r²SCAN run on PtCu7Zn4 (P-1) finished: enthalpy of formation = -0.13 eV per atom
r²SCAN run on NbVC2 (R-3m) finished: enthalpy of formation = -0.54 eV per atom
r²SCAN run on Ni2PtB3 (Cmcm) finished: enthalpy of formation = -0.07 eV per atom
SCAN run on SiSe2 (silicon diselenide) (I-42d) (remark: doubtful: it includes the strain energy of another functional's geometry) finished: enthalpy of formation = -0.48 eV per atom; vs lab value: SiSe2 (phase not stated): formation enthalpy -177.6 kJ/mol (single crystal, 298.15 K, fluorine combustion calorimetry)
LAK run on Pb3Cd2Te5 (R-3m) (remark: doubtful: it includes the strain energy of another functional's geometry) finished: enthalpy of formation = -0.41 eV per atom
GGA-PBEsol run on MnNi2Al3 (P4/mmm) finished: enthalpy of formation = -0.53 eV per atom
GGA-PBEsol run on ordered CoVSe1.5S1.5 (Pm) finished: enthalpy of formation = -0.69 eV per atom
GGA-PBEsol run on Mg3Gd2Co2 (C2/m) finished: enthalpy of formation = -0.10 eV per atom
r²SCAN run on Hg2GeTe4 (I-4) finished: enthalpy of formation = -0.15 eV per atom
DFT-LDA run on CdRu2P (Cmcm) (remark: doubtful: it includes the strain energy of another functional's geometry) finished: enthalpy of formation = -0.27 eV per atom
r²SCAN run on SrIrGa (P4/nmm) finished: enthalpy of formation = -0.61 eV per atom
r²SCAN run on CaLaO2 (P-3m1) finished: enthalpy of formation = -2.97 eV per atom
r²SCAN run on Ba3Zn10In (Immm) finished: enthalpy of formation = -0.19 eV per atom
r²SCAN run on ZrNiSiP (P4/nmm) finished: enthalpy of formation = -0.92 eV per atom
r²SCAN run on Ba4Bi6O19 (I23) finished: enthalpy of formation = -1.61 eV per atom
r²SCAN run on NbZrInAl (P4mm) finished: enthalpy of formation = -0.32 eV per atom